Calculated properties

Q: What does r²SCAN with HSE06 band edges give for a platinum-on-samarium antisite defect in BaSm2PtO5 (P4/mbm)?
A: The unpaired electrons outside 4f shells (charge +1) is 0.00, the unpaired electrons outside 4f shells (charge -1) is 0.00, the unpaired electrons outside 4f shells (charge -2) is 1 and the unpaired electrons outside 4f shells (charge -3) is 0.00.